Computed values

CS5Sc4 [P-1] by r2SCAN meta-GGA → unit cell volume 396.8 Å³, number of atoms in the cell 20, volume per atom 19.84 Å³
NbS4V [I-4m2] by PET-OMat-S (machine-learned potential) → unit cell volume 227.6 Å³, number of atoms in the cell 12, volume per atom 18.97 Å³
Al2CuPt2Ru [P-4m2] by PET-MAD-S 1.6 (machine-learned potential) → volume of the conventional unit cell (6 atoms) 100.6 Å³
Co2Ge4Ti2Zr [C2/m] by PET-OMat-S (machine-learned potential) → cell volume (Z = 2) 276.2 Å³
Ga2PdPt3Y2 [P3m1] by GGA-PBEsol → volume of the unit cell (Z = 1) 145.8 Å³
Li2Se3Th [C2/m] by rev-vdW-DF2 → unit-cell volume (Z = 4) 565.7 Å³
C7H10S2 [Fdd2] by r2SCAN+rVV10 → volume of the unit cell 2867 Å³, number of atoms in the cell 304
AsCo2Mn [Fm-3m] by r2SCAN meta-GGA → unit cell volume (16 atoms) 188.8 Å³, volume per atom 11.80 Å³
Ge5P8Si [Pm] by GGA-PBE → cell volume V 333.6 Å³, number of formula units Z 1
AuEu3 [Pnma] by r2SCAN meta-GGA → cell volume V (16 atoms) 549.8 Å³
Co12Lu2P7 [P-6] by r2SCAN meta-GGA → cell volume 243.0 Å³, number of formula units Z 1, volume per atom 11.57 Å³
fluorite-type NiSi2 by r2SCAN meta-GGA → unit cell volume 156.0 Å³, number of formula units Z 4
Na4Cu6Mg2As4S13 [I-42m] by HSE06 hybrid DFT → unit cell volume 1309 Å³, number of atoms in the cell 58, volume per atom 22.57 Å³
FrLaO2 [P63/mmc] by PET-MAD-S 1.6 (machine-learned potential) → cell volume (Z = 2) 177.0 Å³
Cr3Fe5 [Cmmm] by DFT-LDA (remark: doubtful) → cell volume V 161.7 Å³, number of atoms in the cell 16
GaMg2 [P-62m] by PET-OMAD-S (machine-learned potential) → volume of the unit cell (9 atoms) 176.9 Å³
ordered Zr0.4Ti0.6N [C2/m] by GGA-PBE → unit cell volume 213.2 Å³, number of atoms in the cell 20, volume per atom 10.66 Å³
GeSn [F-43m] by GFN1-xTB (tight binding) → volume of the conventional unit cell 226.2 Å³, number of formula units Z 4, volume per atom 28.28 Å³
Fe9Ni2Pt [P4/mmm] by MACE-MPA-0 (machine-learned potential) → cell volume 146.8 Å³, number of atoms in the cell 12
GaMg2Zn3 [Fmmm] by r2SCAN meta-GGA → cell volume V 813.6 Å³, number of formula units Z 8
KNO [Cmce] by r2SCANh → volume of the conventional unit cell (Z = 8) 447.1 Å³, volume per atom 18.63 Å³
HfN2OZr [I4mm] by r2SCAN meta-GGA → volume of the unit cell 174.8 Å³, number of formula units Z 2
InAl3O6 [C2/c] by r2SCAN+rVV10 → cell volume V 416.0 Å³, number of formula units Z 4
TaPt5 [Cmmm] by r2SCAN meta-GGA → unit cell volume (12 atoms) 186.6 Å³